{"formula": "strontium cadmium fluoride SrCdF4", "sg": "P4/mmm, no. 123", "xc": "PBEsol", "unit cell volume [Å³]": 87.00, "number of formula units Z": 1}
{"formula": "manganese rhodium antimonide MnRh3Sb4", "sg": "Aem2, no. 39", "xc": "r2SCAN+rVV10", "volume of the conventional unit cell [Å³]": 614.7, "number of atoms in the cell": 32, "volume per atom [Å³]": 19.21}
{"formula": "ZnCdSSe", "sg": "R3m, no. 160", "xc": "PET-OMat-S (machine-learned potential)", "cell volume (hexagonal axes) [Å³]": 298.2, "number of atoms in the cell": 12, "volume per atom [Å³]": 24.85}
{"formula": "AgCdAlTe3", "sg": "Cm", "xc": "r2SCAN", "unit cell volume (Z = 2) [Å³]": 386.5}
{"formula": "YNiRhIn", "sg": "F-43m", "xc": "r2SCAN", "unit cell volume (16 atoms) [Å³]": 281.8}
{"formula": "zirconium oxide ZrO2", "sg": "P4_2/nmc, no. 137", "xc": "PET-OMAD-S (machine-learned potential)", "cell volume V [Å³]": 66.48, "number of formula units Z": 2, "volume per atom [Å³]": 11.08}
{"formula": "ReWSTe3", "sg": "P3m1, no. 156", "xc": "r2SCAN+rVV10", "unit-cell volume [Å³]": 143.3, "number of atoms in the cell": 6}
{"formula": "Y2C3Sb", "sg": "C2/m, no. 12", "xc": "r2SCAN+rVV10", "unit cell volume [Å³]": 865.9, "number of formula units Z": 8}
{"formula": "tetragonal TiCaO3 perovskite", "xc": "PBEsol", "volume of the unit cell (Z = 4) [Å³]": 221.3}
{"formula": "Cd2Hg2SeS3", "sg": "C2", "xc": "HISS", "unit cell volume [Å³]": 416.7, "number of atoms in the cell": 16}
{"formula": "CaLa2PbO6", "sg": "R-3", "xc": "PBEsol", "unit cell volume (hexagonal axes, 30 atoms) [Å³]": 461.1}
{"formula": "vanadium niobium oxide VNbO4", "sg": "C2/c, no. 15", "xc": "r2SCAN", "unit-cell volume [Å³]": 242.4, "number of formula units Z": 4}